First-principles data

compound & space group & functional & result & measured \\
\hline
Ba$_8$Mn$_8$O$_{23}$ & Amm2, #38 & r2SCAN+U shifted to the HSE06 gap & static refractive index n(0) 2.22; clamped-ion dielectric permittivity ε(∞) 4.92; n(589 nm) 2.33; static electronic birefringence 0.172; Δn at 589 nm 0.220; Abbe number V$_d$ 13 & - \\
Pr$_3$Si$_2$S$_8$Br & C2/c, #15 & r2SCAN shifted to the HSE06 gap & static refractive index n(0) 2.37; clamped-ion dielectric permittivity ε(∞) 5.60; n(589 nm) 2.47; static electronic birefringence 0.026; Δn at 589 nm 0.033; Abbe number V$_d$ 17 & - \\
PbAl$_2$S$_4$ & Cccm, #66 & r2SCAN shifted to the HSE06 gap & static refractive index n(0) 2.42; clamped-ion dielectric permittivity ε(∞) 5.87; n(589 nm) 2.56; static electronic birefringence 0.087; Δn at 589 nm 0.126; Abbe number V$_d$ 14 & - \\
RbSrF$_3$ & P4/mbm, #127 & r2SCAN shifted to the HSE06 gap & static refractive index n(0) 1.42; clamped-ion dielectric permittivity ε(∞) 2.02; n(589 nm) 1.43; static electronic birefringence 0.003; Δn at 589 nm 0.003; Abbe number V$_d$ 97 & - \\
LiTlTc2O8 & C2/m & r2SCAN shifted to the HSE06 gap & static refractive index n(0) 2.04; clamped-ion dielectric permittivity ε(∞) 4.18; n(589 nm) 2.13; static electronic birefringence 0.063; Δn at 589 nm 0.079; Abbe number V$_d$ 17 & - \\
GaPuF$_6$ & R$\bar{3}$m, #166 & r2SCAN shifted to the HSE06 gap & static refractive index n(0) 1.41; clamped-ion dielectric permittivity ε(∞) 1.98; n(589 nm) 1.41; static electronic birefringence 0.010; Δn at 589 nm 0.011; Abbe number V$_d$ 72 & - \\
NaSrSmCl$_6$ & P$\bar{3}$1c, #163 & r2SCAN+rVV10 shifted to the HSE06 gap & static refractive index n(0) 1.68; clamped-ion dielectric permittivity ε(∞) 2.81; n(589 nm) 1.70; static electronic birefringence 0.013; Δn at 589 nm 0.013; Abbe number V$_d$ 42 & - \\
Cs$_3$AlH$_6$ & Fm$\bar{3}$m, #225 & r2SCAN shifted to the HSE06 gap & static refractive index n(0) 1.81; clamped-ion dielectric permittivity ε(∞) 3.26; n(589 nm) 1.85; Abbe number V$_d$ 23; direct absorption edge (α = 1 μm⁻¹) 4.12 eV; computed optical absorption onset relative to E$_g$ 0.69 eV & - \\
Eu$_2$GeSe$_4$ & P2$_1$/m, #11 & r2SCAN+rVV10 shifted to the HSE06 gap & static refractive index n(0) 2.70; clamped-ion dielectric permittivity ε(∞) 7.28; n(589 nm) 2.43; static electronic birefringence 0.265; Δn at 589 nm 0.452; direct absorption edge (α = 1 μm⁻¹) 1.65 eV & - \\
CoSb(PO4)2 & P-1 & r2SCAN+U shifted to the HSE06 gap & static refractive index n(0) 1.79; clamped-ion dielectric permittivity ε(∞) 3.20; n(589 nm) 1.82; static electronic birefringence 0.045; Δn at 589 nm 0.048; Abbe number V$_d$ 30 & - \\
ZnTe & F-43m & r2SCAN+rVV10 shifted to the HSE06 gap & static refractive index n(0) 2.73; clamped-ion dielectric permittivity ε(∞) 7.44; n(589 nm) 3.00; direct absorption edge (α = 1 μm⁻¹) 2.36 eV; computed optical absorption onset relative to E$_g$ 0.03 eV; direct absorption edge (α = 10 μm⁻¹) 3.35 eV & refractive index = 2.7 (cubic, at 10600 nm), electronic permittivity = 7.28 (sphalerite) \\
BiGaO$_3$ & P4mm, #99 & r2SCAN shifted to the HSE06 gap + spin-orbit coupling & static refractive index n(0) 2.32; clamped-ion dielectric permittivity ε(∞) 5.37; n(589 nm) 2.42; static electronic birefringence 0.189; Δn at 589 nm 0.237; Abbe number V$_d$ 16 & - \\
Cs$_2$Er$_2$HfTe$_6$ & C2/m, #12 & r2SCAN+rVV10 shifted to the HSE06 gap & static refractive index n(0) 2.60; clamped-ion dielectric permittivity ε(∞) 6.78; n(589 nm) 3.23; static electronic birefringence 0.269; Δn at 589 nm 0.808; direct absorption edge (α = 1 μm⁻¹) 2.14 eV & - \\
Rb$_2$SrCuF$_6$ & I4/mmm, #139 & r2SCAN shifted to the HSE06 gap & static refractive index n(0) 1.44; clamped-ion dielectric permittivity ε(∞) 2.07; n(589 nm) 1.44; static electronic birefringence 0.012; Δn at 589 nm 0.012; Abbe number V$_d$ 100 & - \\
PdO$_2$ & R$\bar{3}$m, #166 & r2SCAN+rVV10 shifted to the HSE06 gap & static refractive index n(0) 2.89; clamped-ion dielectric permittivity ε(∞) 8.35; n(589 nm) 3.16; static electronic birefringence 0.673; Δn at 589 nm 0.771; Abbe number V$_d$ 8.6 & - \\
Rb$_4$CoSi$_2$O$_7$ & P$\bar{1}$, #2 & r2SCAN+U shifted to the HSE06 gap & static refractive index n(0) 1.59; clamped-ion dielectric permittivity ε(∞) 2.54; n(589 nm) 1.61; static electronic birefringence 0.043; Δn at 589 nm 0.048; Abbe number V$_d$ 47 & - \\
enargite-type Cu$_3$PSe$_4$ & - & r2SCAN shifted to the HSE06 gap & static refractive index n(0) 3.22; clamped-ion dielectric permittivity ε(∞) 10.4; n(589 nm) 3.48; static electronic birefringence 0.057; Δn at 589 nm 0.664; direct absorption edge (α = 1 μm⁻¹) 1.13 eV & - \\
Cs$_2$GdTbTe$_4$ & P$\bar{3}$m1, #164 & r2SCAN+rVV10 shifted to the HSE06 gap & static refractive index n(0) 2.49; clamped-ion dielectric permittivity ε(∞) 6.19; n(589 nm) 2.81; static electronic birefringence 0.113; Δn at 589 nm 0.245; direct absorption edge (α = 1 μm⁻¹) 2.53 eV & - \\
Fr3RhCl6 & C2/m, monoclinic & r2SCAN+rVV10 shifted to the HSE06 gap & static refractive index n(0) 1.78; clamped-ion dielectric permittivity ε(∞) 3.18; n(589 nm) 1.82; static electronic birefringence 0.013; Δn at 589 nm 0.016; Abbe number V$_d$ 27 & - \\
Na2VO(SO4)2 & P212121 & r2SCAN+U shifted to the HSE06 gap & static refractive index n(0) 1.63; clamped-ion dielectric permittivity ε(∞) 2.67; n(589 nm) 1.65; static electronic birefringence 0.081; Δn at 589 nm 0.089; Abbe number V$_d$ 47 & - \\
CsTlGeSeS2 & C2/m & r2SCAN+rVV10 shifted to the HSE06 gap & static refractive index n(0) 2.33; clamped-ion dielectric permittivity ε(∞) 5.41; n(589 nm) 2.50; static electronic birefringence 0.158; Δn at 589 nm 0.181; direct absorption edge (α = 1 μm⁻¹) 2.84 eV & - \\
FrBiMnCl$_6$ & P312, #149 & r2SCAN+U+rVV10 shifted to the HSE06 gap & static refractive index n(0) 1.77; clamped-ion dielectric permittivity ε(∞) 3.15; n(589 nm) 1.82; static electronic birefringence 0.027; Δn at 589 nm 0.033; Abbe number V$_d$ 25 & - \\
K3NaNp2O9 & P-3m1 & r2SCAN shifted to the HSE06 gap & static refractive index n(0) 2.05; clamped-ion dielectric permittivity ε(∞) 4.19; n(589 nm) 2.14; static electronic birefringence 0.017; Δn at 589 nm 0.023; Abbe number V$_d$ 14 & - \\
K2Na2IrO4 & P21/c & r2SCAN shifted to the HSE06 gap & static refractive index n(0) 1.91; clamped-ion dielectric permittivity ε(∞) 3.65; n(589 nm) 2.02; static electronic birefringence 0.174; Δn at 589 nm 0.206; direct absorption edge (α = 1 μm⁻¹) 2.56 eV & - \\
MgZn2As2 & P-3m1 & r2SCAN shifted to the HSE06 gap & static refractive index n(0) 3.45; clamped-ion dielectric permittivity ε(∞) 11.9; n(589 nm) 4.19; static electronic birefringence 0.042; Δn at 589 nm 0.039; direct absorption edge (α = 1 μm⁻¹) 1.83 eV & - \\
KCdTiCl$_6$ & C2/c, #15 & r2SCAN+U+rVV10 shifted to the HSE06 gap & static refractive index n(0) 1.75; clamped-ion dielectric permittivity ε(∞) 3.05; n(589 nm) 1.78; static electronic birefringence 0.031; Δn at 589 nm 0.038; Abbe number V$_d$ 26 & - \\
CdSeO$_3$ & Pnma, #62 & r2SCAN shifted to the HSE06 gap & static refractive index n(0) 1.97; clamped-ion dielectric permittivity ε(∞) 3.88; n(589 nm) 2.01; static electronic birefringence 0.128; Δn at 589 nm 0.136; Abbe number V$_d$ 33 & - \\
Ac6NpO12 & R-3 & r2SCAN shifted to the HSE06 gap & static refractive index n(0) 1.97; clamped-ion dielectric permittivity ε(∞) 3.89; n(589 nm) 2.01; static electronic birefringence 0.032; Δn at 589 nm 0.035; Abbe number V$_d$ 32 & - \\
Tl$_4$CdPu$_3$O$_{12}$ & Im$\bar{3}$m, #229 & r2SCAN shifted to the HSE06 gap & static refractive index n(0) 2.60; clamped-ion dielectric permittivity ε(∞) 6.78; n(589 nm) 3.57; direct absorption edge (α = 1 μm⁻¹) 1.97 eV; computed optical absorption onset relative to E$_g$ 0.10 eV; direct absorption edge (α = 10 μm⁻¹) 2.01 eV & - \\
Ca$_3$Cu$_2$Zn$_2$P$_4$ & P$\bar{3}$m1, #164 & r2SCAN shifted to the HSE06 gap & static refractive index n(0) 3.13; clamped-ion dielectric permittivity ε(∞) 9.79; n(589 nm) 3.70; static electronic birefringence 0.158; Δn at 589 nm 0.298; direct absorption edge (α = 1 μm⁻¹) 2.30 eV & - \\
HgCdPCl$_2$ & C2/m, #12 & r2SCAN+rVV10 shifted to the HSE06 gap & static refractive index n(0) 2.35; clamped-ion dielectric permittivity ε(∞) 5.52; n(589 nm) 2.48; static electronic birefringence 0.169; Δn at 589 nm 0.224; Abbe number V$_d$ 13 & - \\
AgCoF4 & Cmmm & r2SCAN+U shifted to the HSE06 gap & static refractive index n(0) 1.93; clamped-ion dielectric permittivity ε(∞) 3.73; n(589 nm) 2.45; static electronic birefringence 0.644; Δn at 589 nm 1.558; direct absorption edge (α = 1 μm⁻¹) 2.25 eV & - \\